Simulation summary

| Formula | Space group | Functional | Result |
|---|---|---|---|
| Ba2 O6 Se1 Sr1 | Fm3̄m | r2SCAN meta-GGA | highest-frequency O NQR line 2.52 MHz |
| cesium indium gallium bromide (Cs₂InGaBr₆) | Fm3̄m | r2SCAN+rVV10 | highest-frequency Br NQR line 107 MHz |